DFT results

Task: estimate the r²SCAN with HSE06 band edges result for the Pb vacancy (VPb) in PTO (#15) (in the growth that favours it most) (remark: further charges may be stable).
Answer: formation energy ΔE_f with the Fermi level at the center of the bandgap 1.02 eV

Q: What does r²SCAN+rVV10 give for strontium stannate (010) covered by titanium nitride (100) (remark: this method failed a lab check: work of separation)?
A: The W_sep is 2.37 J m-2.

Task: estimate the r²SCAN+U result for Pu₂ClF₆ (#71).
Answer: size of the spin moment per plutonium atom with spin-orbit interaction included 3.86 Bohr magnetons and total m_s (with SOC) 8.67 μB per formula unit

Q: What does r²SCAN+SOC give for the In₅N₂PAs₂ (112̄0) surface (#160) (5.9 Å film)?
A: The surface electron affinity χ is 4.49 eV.

Task: estimate the r²SCAN result for Zn₂TeO₅ (#15).
Answer: m_e* along [101] 0.27 m_e, electron effective mass along b 0.29 m_e and electron effective mass m_e* at 20° to [101̄] 0.30 m_e

Task: estimate the r²SCAN result for YbFe₄Al₈ (#139).
Answer: bulk modulus B 113 GPa

Q: What does r²SCAN give for RbAuO₂ (#63) (at 300 K)?
A: The a-axis lattice thermal conductivity is 0.94 W/(m·K), the lattice thermal conductivity κ_l in the b direction is 1.7 W/(m·K) and the lattice thermal conductivity along the c axis is 11 W/(m·K).

Task: estimate the r²SCAN result for SrMgNi₂In₄ (#38).
Answer: Drude plasma frequency 4.37 eV, r.m.s. Fermi speed 6.28 ×10⁵ m/s, resistivity–mean free path product (ρλ) 17.2 ×10⁻¹⁶ Ω m², ħω_p,min 3.82 eV, ħω_p (max) 4.73 eV and ρλ along the most favorable axis 14.6 ×10⁻¹⁶ Ω m²